With DFT-r2SCAN, we obtain for tetragonal Sc₃Ru₂Zn [#123] a plasma frequency of 5.8 eV, an RMS Fermi speed of 0.59 ×10⁶ m/s, a N_↑(EF) + N_↓(EF) of 0.62 per eV per atom, a λe-ph of 0.35, a transport EPC parameter of 0.35 and a phonon energy ħω where cumulative λtr(ω) reaches λtr/2 of 15 meV.
Calculations on tetragonal SrFeNiAs₂ [#119] with DFT-PBEsol yield a plasma frequency per spin channel of 1.8 eV, a single-spin density of states at the Fermi energy of 0.24 per eV per atom, a λep in each spin channel of 0.42 and a transport electron-phonon coupling constant for each spin channel of 0.44.
Calculations on hexagonal ScFe₆Sn₄Ge₂ [#191] with DFT-PBEsol yield a plasma frequency per spin channel of 1.3 eV, a single-spin density of states at the Fermi energy of 0.27 per eV per atom, a λep in each spin channel of 0.45 and a transport electron-phonon coupling constant for each spin channel of 0.47.
With DFT-PBEsol, we obtain for CoRu3 [P-6m2] a spin-resolved plasma frequency (majority channel) of 4.8 eV, a majority-spin density of states at the Fermi level of 0.37 per eV per atom, an EPC constant λ (majority spin) of 0.37, an electron–phonon transport coupling constant λtr for majority-spin carriers of 0.44, a Drude plasma energy ħω_p in the minority-spin channel of 5.3 eV and a N(EF) for minority spin of 0.48 per eV per atom.